BiTe in Fm-3m; GFN1-xTB (tight binding); unit cell volume: 244.4 Å³; number of atoms in the cell: 8
Ir3Ru in Pm-3m; r2SCAN; unit-cell volume: 56.06 Å³; number of atoms in the cell: 4; volume per atom: 14.02 Å³
Au2ZnSnO4 in P-3m1; WC; volume of the unit cell (Z = 1): 112.6 Å³
Cu4 Nb1 Ru2 Ta1 in Pmm2; PET-OMAD-S (machine-learned potential); unit cell volume: 107.6 Å³; number of atoms in the cell: 8
Cl2 Se8 Zn9 in P4_2/nmc; r2SCAN+rVV10; conventional cell volume (38 atoms): 856.9 Å³
Fe4 O7 Si1 in P3; PBE+U; unit cell volume (Z = 2): 264.2 Å³; volume per atom: 11.01 Å³
Y3Au2Ag in P4/mmm; LDA; conventional cell volume: 128.3 Å³; number of atoms in the cell: 6
AgTaS3 in Cmcm; r2SCAN; volume of the conventional unit cell (Z = 4): 372.6 Å³
Na1 Pd1 Sb1 in P6_3/mmc; PBEsol; cell volume: 116.1 Å³; number of atoms in the cell: 6
C28H16N2 in C2/c; r2SCAN+D3(BJ) (remark: doubtful: the cell isn't fully relaxed); volume of the conventional unit cell: 1831 Å³; number of formula units Z: 4; volume per atom: 9.954 Å³
Lu2AuN2 in I4/mmm; r2SCAN; unit cell volume (Z = 2): 143.5 Å³; volume per atom: 14.35 Å³
Ca1 Ge1 Pt2 Si1 in P4/nmm; r2SCAN; unit cell volume (10 atoms): 180.5 Å³
Al1 Cd1 In1 O4 in R3m; PBEsol; volume of the unit cell (hexagonal axes): 256.3 Å³; number of formula units Z: 3; volume per atom: 12.20 Å³
Se1 Sn5 Te4 in R-3m; PBEsol; unit-cell volume (hexagonal axes): 902.1 Å³; number of formula units Z: 3
H2 Mg2 O3 in P-3m1; optB88-vdW; unit cell volume (7 atoms): 61.16 Å³
BaTe2 (barium ditelluride) in I4/mcm; rev-vdW-DF2; conventional cell volume (Z = 4): 459.7 Å³
AuBe5-type ZrNi5; r2SCAN; unit cell volume (Z = 4): 293.5 Å³
N3 Nb1 Ta1 Ti1 in Imm2; PET-OMat-S (machine-learned potential); unit cell volume: 126.2 Å³; number of formula units Z: 2
Ga3AlN2As2 in Fmm2; HSE06; volume of the unit cell: 520.3 Å³; number of formula units Z: 4
Nd2O3 (neodymium(III) oxide) in R-3c; r2SCAN; unit cell volume (hexagonal axes, 30 atoms): 500.7 Å³
Cl5 O2 Pu2 in Cmmm; r2SCAN+U; volume of the unit cell: 482.4 Å³; number of atoms in the cell: 18; volume per atom: 26.80 Å³
Al1 K1 S1 Te1 in I2_12_12_1; PBEsol; unit cell volume (Z = 4): 483.7 Å³
As2 Bi1 La3 in Immm; r2SCAN; unit cell volume: 385.4 Å³; number of formula units Z: 2
Co2 Ru1 V1 in P4/mmm; AM05; cell volume (Z = 1): 45.30 Å³